Simulation summary

At the r2SCAN level, CrNi2Si3 (Pmc21, #26) shows a bulk modulus of 193 GPa.

According to r2SCAN, BiF7Ge (P21, #4) has a largest longitudinal e of 0.52 C/m², a largest longitudinal d of 5.9 pC/N, a largest shear d of 6.5 pC/N, a size of hydrostatic d of 6.8 pC/N, a largest longitudinal g of 58.6 mV m/N and a largest thickness coupling k2 of 2.8 %.